DFT results

- orthorhombic AlAsS$_{4}$ [I222]: r²SCAN+rVV10 and r²SCAN wavenumber of the most intense Raman band 396 1/cm, percent area of the most intense Raman band 57, scattering efficiency per unit path length and solid angle of the strongest Raman peak 2000 ×10⁻⁹ per cm per sr, differential Raman cross section per unit volume summed over all lines 3600 ×10⁻⁹ per cm per sr, average high-frequency dielectric constant ε$_{∞}$ 4.28